DFT results

crystal  space group  system  method  remark  result  experiment
Sc$_2$O$_3$  Pbcn  lattice parameters set to In$_2$O$_3$ values  DFT (PBEsol)  -  static dielectric constant κ 45.6  unstrained Sc2O3 (phase not stated): static permittivity 14 (single crystal, 298 K, 50 Hz to 50 kHz)
ScPSe$_4$  C2/m  -  r2SCAN+rVV10  -  root-mean-square displacement of Sc along one axis at 298 K 0.119 angstrom; root-mean-square displacement of P along one axis at 298 K 0.113 angstrom; root-mean-square displacement of Se along one axis at 298 K 0.129 angstrom  -
CdSe  I4/m  -  r2SCAN+rVV10  -  electron effective mass m$_n$* (density of states) 0.16 m_e; effective DOS N$_c$ (T = 300 K) 1.6e+18 per cm³; spacing of the two lowest CBs 2.15 eV; m$_h$* 0.63 m_e; hole DOS mass m$_{dh}$ 1.1 m_e; hole effective density of states (Nv) at 300 K 2.7e+19 per cm³  CdSe (P63mc): hole mass 0.6 m_e (density-of-states)
3R-AgInO$_2$  -  -  HSE06+D3  -  total magnetic moment per atom 0.00 μ_B/atom  -
MoFePt$_2$  I4/mmm  -  DFT (r2SCAN)  -  total magnetic moment per atom 0.50 μ_B/atom  -
Ba$_3$MgSn  P2$_1$/c  -  DFT (r2SCAN)  -  Ba 5d contribution to N(E$_F$) in states per eV per Ba atom 0.69; Sn 5s contribution to N(E$_F$) in states per eV per Sn atom 0.015; Sn 5p contribution to N(E$_F$) in states per eV per Sn atom 0.22  -
Si$_{0.66}$Y$_{0.23}$P$_{0.11}$O$_{1.94}$ glass  -  -  r2SCAN+rVV10  a learned potential made the glass  ρ 2.91 g/cm3  -
BiSiTe$_3$  P$\bar{3}$1m  -  r2SCAN+rVV10  -  shear modulus 13 GPa; Young's modulus of elasticity 32 GPa  -